First-principles data

Task: estimate the DFT-PBE result for OsBe₃B (space group Cm, monoclinic).
Answer: conventional cell volume (Z = 2) 92.50 Å³

Q: What does r²SCAN+rVV10 give for C13H8CuF3N2Se (space group C2/m)?
A: The conventional cell volume (112 atoms) is 1248 Å³.

Task: estimate the PET-MAD-S 1.6 (machine-learned potential) result for Ti₂NbSi₂ (space group P4/mbm, tetragonal).
Answer: conventional cell volume 153.2 Å³ and number of atoms in the cell 10

Task: estimate the PET-MAD-S 1.6 (machine-learned potential) result for SbO₂ (diantimony tetroxide) (space group Fm3̄m, cubic).
Answer: conventional cell volume 146.9 Å³, number of atoms in the cell 12 and volume per atom 12.24 Å³

Task: estimate the MACE-MPA-0 (machine-learned potential) result for Mo₂NiCo (space group P3m1, trigonal).
Answer: conventional cell volume 54.08 Å³, number of atoms in the cell 4 and volume per atom 13.52 Å³

Task: estimate the MACE-MPA-0+D3(BJ) (machine-learned potential) result for KLi₂VO₄ (space group I4̄2m, tetragonal).
Answer: conventional cell volume 201.3 Å³ and number of atoms in the cell 16

Task: estimate the TPSSh result for Cu3As (space group Pm-3m).
Answer: conventional cell volume (Z = 1) 94.88 Å³ and volume per atom 23.72 Å³

Task: estimate the DFT (LDA) result for Ge₂P₂Te₅ (space group P3̄m1, trigonal).
Answer: conventional cell volume (9 atoms) 221.2 Å³

Task: estimate the AM05+SOC result for ZrZnCu (space group P6̄m2, hexagonal).
Answer: conventional cell volume (3 atoms) 46.39 Å³ and volume per atom 15.46 Å³

Task: estimate the DFT-PBEsol result for SiS₂ (silicon disulfide) (space group P6₃22, hexagonal).
Answer: conventional cell volume 332.4 Å³ and number of formula units Z 4

Q: What does DFT-PBEsol give for Hg₂Cd₂O₃Te (space group P4/mmm, tetragonal)?
A: The conventional cell volume (8 atoms) is 144.5 Å³ and the volume per atom is 18.06 Å³.

Task: estimate the DFT (r2SCAN) result for K₂AlInO₄ (space group P2/m, monoclinic).
Answer: conventional cell volume (8 atoms) 103.0 Å³

Q: What does DFT (r2SCAN) give for La₂RhZnIn (space group P2₁/m, monoclinic)?
A: The conventional cell volume (10 atoms) is 255.9 Å³ and the volume per atom is 25.59 Å³.

Task: estimate the DFT (r2SCAN) result for CsKMg₂BiSb (space group Aem2, orthorhombic).
Answer: conventional cell volume 1728 Å³ and number of atoms in the cell 48

Q: What does LAK give for Sr2MgP2 (space group Ibam)?
A: The conventional cell volume is 534.6 Å³ and the number of atoms in the cell is 20.

Q: What does r²SCAN+rVV10 give for Sr(NH₂)₂ (strontium amide) (space group P2₁/c, monoclinic)?
A: The conventional cell volume is 315.6 Å³ and the number of formula units Z is 4.

Task: estimate the DFT-PBE result for rock-salt barium selenide (space group Fm3̄m, cubic).
Answer: conventional cell volume 296.9 Å³, number of atoms in the cell 8 and volume per atom 37.11 Å³

Task: estimate the DFT (r2SCAN) result for BaAl₂Ti₂O₈ (space group P3̄, trigonal).
Answer: conventional cell volume (Z = 1) 212.7 Å³ and volume per atom 16.36 Å³

Task: estimate the DFT (LDA) result for HgBa₂Ca₂Cu₃O₈ (space group P4/mmm, tetragonal).
Answer: conventional cell volume 224.1 Å³ and number of atoms in the cell 16

Q: What does DFT (r2SCAN) give for Zn₆(IO₆)₂(O₂) (space group P1̄, triclinic)?
A: The conventional cell volume (Z = 1) is 295.0 Å³.

Q: What does DFT (r2SCAN) give for CsNa₁₁Th₆F₃₆ (space group R3, rhombohedral)?
A: The conventional cell volume (hexagonal axes, Z = 3) is 2294 Å³ and the volume per atom is 14.16 Å³.

Q: What does DFT (r2SCAN) give for Th₂Fe₂Co₉Ni₆ (space group R3̄m, rhombohedral)?
A: The conventional cell volume (hexagonal axes, Z = 3) is 734.7 Å³.

Task: estimate the SevenNet-0 (machine-learned potential) result for LaY4P5 (space group Immm).
Answer: conventional cell volume 476.4 Å³ and number of formula units Z 2

Q: What does hybrid DFT (HSE06) give for Ba2TeO5 (space group P4/mmm)?
A: The conventional cell volume is 142.1 Å³ and the number of atoms in the cell is 8.